Computed values

DFT (r2SCAN) predicts that Nb5Ge3 [I4/mcm] has a G-modulus of 102 GPa and a modulus of elasticity in tension of 260 GPa.
DFT (r2SCAN) predicts that EuB6 [Pm-3m] has a G-modulus of 116.2 GPa and a modulus of elasticity in tension of 280 GPa.
DFT (PBE) gives Nb9Ru4Os3 [Pm-3m] a G-modulus of 56.7 GPa and a modulus of elasticity in tension of 158 GPa.
r²SCAN+rVV10 gives LiSrLuTe₃ [Cmcm] a G-modulus of 16 GPa and a modulus of elasticity in tension of 41 GPa.
DFT (PBE) gives BaP2N4 [Ima2] a G-modulus of 56.6 GPa and a modulus of elasticity in tension of 147 GPa.
DFT (r2SCAN) gives CaMgGe [Pnma] a G-modulus of 43 GPa and a modulus of elasticity in tension of 101 GPa.
DFT (r2SCAN) gives HfPt₃ [P6₃/mmc] a G-modulus of 100.7 GPa and a modulus of elasticity in tension of 266 GPa.
DFT (r2SCAN) predicts that V₂Be₃B [Cmcm] has a G-modulus of 188 GPa and a modulus of elasticity in tension of 431 GPa.
r²SCAN+rVV10 predicts that PtGeS [Pca2₁] has a G-modulus of 88 GPa and a modulus of elasticity in tension of 222 GPa.
DFT (r2SCAN) predicts that KNb4O6 [P4/mmm] has a G-modulus of 107 GPa and a modulus of elasticity in tension of 273 GPa.
r²SCAN+U predicts that MgNiO2 [P4/mmm] has a G-modulus of 124 GPa and a modulus of elasticity in tension of 305 GPa.
r²SCAN+rVV10 predicts that Zn₂(NH₂)Cl₃ [C2] has a G-modulus of 11.4 GPa and a modulus of elasticity in tension of 29 GPa.